Computed values

* monoclinic BaNiScTe<sub>3</sub> (C2/m): HSE06 highest Ni on-site moment magnitude within atom-centered spheres 0.93 Bohr magnetons
* rhombohedral Br<sub>6</sub>GeLi<sub>2</sub>Mn (R3): HSE06 highest Mn on-site moment magnitude within atom-centered spheres 4.54 Bohr magnetons
* Ni2CoSe2 (Ibam): HSE06 highest Co on-site moment magnitude within atom-centered spheres 1.76 Bohr magnetons, highest Ni on-site moment magnitude within atom-centered spheres 0.99 Bohr magnetons
* monoclinic FeO<sub>8</sub>PbSe<sub>2</sub> (C2/m): HSE06 highest Fe on-site moment magnitude within atom-centered spheres 3.45 Bohr magnetons
* monoclinic C<sub>8</sub>H<sub>6</sub>Br<sub>2</sub>Cl<sub>2</sub>CuN<sub>4</sub> (P2<sub>1</sub>/c): HSE06 highest Cu on-site moment magnitude within atom-centered spheres 0.65 Bohr magnetons
* monoclinic F<sub>5</sub>HgRu (C2/c): HSE06 highest Ru on-site moment magnitude within atom-centered spheres 0.64 Bohr magnetons
* TlMnVCl6 (C2): HSE06 highest Mn on-site moment magnitude within atom-centered spheres 4.49 Bohr magnetons, highest V on-site moment magnitude within atom-centered spheres 1.76 Bohr magnetons
* cubic Cr<sub>2</sub>F<sub>6</sub>OV<sub>2</sub> (Fd-3m): HSE06 highest Cr on-site moment magnitude within atom-centered spheres 3.40 Bohr magnetons, highest V on-site moment magnitude within atom-centered spheres 2.20 Bohr magnetons
* monoclinic BaBe<sub>2</sub>CuF<sub>8</sub> (C2/m): HSE06 highest Cu on-site moment magnitude within atom-centered spheres 0.84 Bohr magnetons
* monoclinic IrLi<sub>3</sub>Na<sub>2</sub>O<sub>6</sub> (C2/m): HSE06 highest Ir on-site moment magnitude within atom-centered spheres 0.83 Bohr magnetons, highest O on-site moment magnitude within atom-centered spheres 0.19 Bohr magnetons
* orthorhombic Cr<sub>2</sub>Mg<sub>3</sub>O<sub>8</sub> (C222<sub>1</sub>): HSE06 highest Cr on-site moment magnitude within atom-centered spheres 0.81 Bohr magnetons
* monoclinic Cl<sub>6</sub>MnTiTl (Cc): HSE06 highest Mn on-site moment magnitude within atom-centered spheres 4.49 Bohr magnetons, highest Ti on-site moment magnitude within atom-centered spheres 0.84 Bohr magnetons
* monoclinic As<sub>2</sub>BaO<sub>8</sub>V (C2/m): HSE06 highest V on-site moment magnitude within atom-centered spheres 0.79 Bohr magnetons
* MnCl2·H2O (Pnma): HSE06 highest Mn on-site moment magnitude within atom-centered spheres 4.19 Bohr magnetons
* TlPbVBr6 (P312): HSE06 highest V on-site moment magnitude within atom-centered spheres 1.85 Bohr magnetons
* monoclinic F<sub>4</sub>MnTl (C2/c): HSE06 highest Mn on-site moment magnitude within atom-centered spheres 3.29 Bohr magnetons; vs expt.: F4MnTl (phase not stated): ordered moment 3.13 μB (for Mn, 1.34 K, neutron powder diffraction)